[DFT (r2SCAN)] Sc4RhIr3 [No. 139]: shear modulus = 72.2 GPa, Young's modulus of elasticity = 190 GPa, Poisson coefficient = 0.32, ρ = 10.8 g/cm³, incompressibility K = 173 GPa, universal anisotropy index A^U = 0.09
[DFT (r2SCAN)] Y3Pd4Al7 [C2/m]: shear modulus = 45.3 GPa, Young's modulus of elasticity = 119 GPa, Poisson coefficient = 0.32, ρ = 5.71 g/cm³, incompressibility K = 108 GPa, universal anisotropy index A^U = 0.43
[r2SCAN+U] Sr3Fe2GeO9 [No. 164]: shear modulus = 108 GPa, Young's modulus of elasticity = 264 GPa, Poisson coefficient = 0.23, ρ = 5.77 g/cm³, incompressibility K = 161 GPa, universal anisotropy index A^U = 0.10
[r2SCAN+D4] Sb8S3 [No. 166]: shear modulus = 21 GPa, Young's modulus of elasticity = 53 GPa
[DFT (r2SCAN)] La2PdCu4Ga3 [No. 115]: shear modulus = 19.3 GPa, Young's modulus of elasticity = 54.4 GPa, Poisson coefficient = 0.41, ρ = 7.68 g/cm³, incompressibility K = 96.2 GPa
[DFT (r2SCAN)] rippite (KNbSi2O7): shear modulus = 59.0 GPa, Young's modulus of elasticity = 150 GPa, Poisson coefficient = 0.27, ρ = 3.19 g/cm³, incompressibility K = 94.4 GPa, universal anisotropy index A^U = 0.81
[DFT (r2SCAN)] cristobalite-like BPO4: shear modulus = 66 GPa, Young's modulus of elasticity = 148 GPa
[DFT (r2SCAN)] La2CdGe3 [No. 62]: shear modulus = 41 GPa, Young's modulus of elasticity = 101 GPa
[DFT (r2SCAN)] CaY2Ag6 [No. 191]: shear modulus = 18.1 GPa, Young's modulus of elasticity = 49.6 GPa, Poisson coefficient = 0.37, ρ = 7.13 g/cm³, incompressibility K = 59.9 GPa, universal anisotropy index A^U = 0.83
[r2SCAN+rVV10] HgNb2O6 [No. 60]: shear modulus = 41 GPa, Young's modulus of elasticity = 113 GPa
[DFT (r2SCAN)] Ag8Ga [No. 139]: shear modulus = 26.8 GPa, Young's modulus of elasticity = 73.8 GPa, Poisson coefficient = 0.38, ρ = 10 g/cm³, incompressibility K = 102 GPa, universal anisotropy index A^U = 2.0
[DFT (r2SCAN)] Ca3Mg3Zn2 [No. 189]: shear modulus = 13.4 GPa, Young's modulus of elasticity = 35.4 GPa, Poisson coefficient = 0.32, ρ = 2.50 g/cm³, incompressibility K = 32.2 GPa, universal anisotropy index A^U = 1.1
[DFT (r2SCAN)] MgPd3Ag [No. 15]: shear modulus = 44.2 GPa, Young's modulus of elasticity = 120 GPa, Poisson coefficient = 0.35, ρ = 9.59 g/cm³, incompressibility K = 134 GPa, universal anisotropy index A^U = 1.5
[DFT (r2SCAN)] Na2ZnPtO4 [No. 13]: shear modulus = 65 GPa, Young's modulus of elasticity = 165 GPa
[DFT (r2SCAN)] La10Si8O3 [No. 191]: shear modulus = 51 GPa, Young's modulus of elasticity = 127 GPa
[DFT (PBEsol)] Fe4Co3Ni [No. 229]: shear modulus = 62 GPa, Young's modulus of elasticity = 170 GPa
[DFT (r2SCAN)] NbVMoRu [No. 216]: shear modulus = 112 GPa, Young's modulus of elasticity = 292 GPa, Poisson coefficient = 0.30, ρ = 9.44 g/cm³, incompressibility K = 246 GPa, universal anisotropy index A^U = 0.53
[DFT (r2SCAN)] CaSc2HfO6 [R3]: shear modulus = 77.2 GPa, Young's modulus of elasticity = 200 GPa, Poisson coefficient = 0.30, ρ = 5.40 g/cm³, incompressibility K = 162 GPa, universal anisotropy index A^U = 0.21
[r2SCAN+rVV10] K3NbSe4 [No. 62]: shear modulus = 8.5 GPa, Young's modulus of elasticity = 22.2 GPa, Poisson coefficient = 0.30, ρ = 3.43 g/cm³, incompressibility K = 18.8 GPa, universal anisotropy index A^U = 0.23
[DFT (r2SCAN)] Ba2MgPt2Sn3 [Cm]: shear modulus = 27.0 GPa, Young's modulus of elasticity = 69.4 GPa, Poisson coefficient = 0.29, ρ = 8.00 g/cm³, incompressibility K = 51.6 GPa, universal anisotropy index A^U = 0.74
[r2SCAN+rVV10] Li2BaGeSe4 [I-42m]: shear modulus = 20 GPa, Young's modulus of elasticity = 51 GPa
[DFT (r2SCAN)] B2O3 [No. 63]: shear modulus = 42 GPa, Young's modulus of elasticity = 99 GPa; vs expt.: B2O3 (amorphous): shear modulus 6.4 GPa (solid-like (unrelaxed) modulus of the glass), Young's modulus 17.4 GPa (293 K)
[r2SCAN+rVV10] Ge5F12 [P21/c]: shear modulus = 15.3 GPa, Young's modulus of elasticity = 36.6 GPa, Poisson coefficient = 0.20, ρ = 4.07 g/cm³, incompressibility K = 19.8 GPa, universal anisotropy index A^U = 1.0
[r2SCAN+rVV10] Sr2NI [No. 166]: shear modulus = 30 GPa, Young's modulus of elasticity = 74 GPa